First-principles data

Compound  Theory  Shortest interatomic distance across the interface [Å]  Interface dipole [eV]
TiRe(100)/MgO(100) junction, fit 2  r2SCAN+rVV10  2.23  2.39